First-principles data

* ordered Mg<sub>0.5</sub>Zn<sub>0.5</sub>PbSe<sub>2</sub> (P-42m): DFT-LDA unit cell volume 244.2 Å³, number of atoms in the cell 8, volume per atom 30.52 Å³
* MgSnPbTe3 (Imm2): SCAN+rVV10 unit cell volume (12 atoms) 368.3 Å³, volume per atom 30.69 Å³
* W2PtPd3 (Pmm2): EAM (force field) unit cell volume 96.52 Å³, number of formula units Z 1
* Cu2In2STeSe2 (C2): r2SCAN meta-GGA unit cell volume (16 atoms) 399.8 Å³
* HfTe (I4<sub>1</sub>md): r²SCAN+SOC unit cell volume 187.7 Å³, number of formula units Z 4
* Sc<sub>4</sub>Pt<sub>3</sub>In (R-3m): HSE06 hybrid DFT unit cell volume (hexagonal axes) 452.0 Å³, number of atoms in the cell 24
* Zr3Ti3In2C2 (P4mm): DFT (PBE) unit cell volume 173.5 Å³, number of formula units Z 1
* RhRu6 (R-3m): PET-OMAD-S (machine-learned potential) unit cell volume (hexagonal axes) 281.0 Å³, number of formula units Z 3
* orthoferrite TmFeO<sub>3</sub>: r²SCAN+U unit cell volume 219.2 Å³, number of formula units Z 4
* SnSi<sub>3</sub>CGe<sub>3</sub> (Cm): DFT (PBE) unit cell volume (16 atoms) 320.1 Å³
* Sc<sub>5</sub>Rh<sub>6</sub>Al (Immm): r2SCAN meta-GGA unit cell volume 382.6 Å³, number of formula units Z 2, volume per atom 15.94 Å³
* Cs<sub>2</sub>As<sub>2</sub>N (Fmmm): DFT (PBE) unit cell volume (40 atoms) 1457 Å³
* SrMg<sub>5</sub>Sn<sub>2</sub> (Immm): r2SCAN meta-GGA unit cell volume 424.2 Å³, number of formula units Z 2
* Ru<sub>2</sub>WO<sub>7</sub> (P2<sub>1</sub>/c): r²SCAN+rVV10 unit cell volume (Z = 8) 889.6 Å³
* Ge<sub>7</sub>C (Pm): GFN1-xTB (tight binding) unit cell volume 170.1 Å³, number of formula units Z 1, volume per atom 21.26 Å³
* hexagonal BN: r²SCAN+rVV10 unit cell volume 35.53 Å³, number of atoms in the cell 4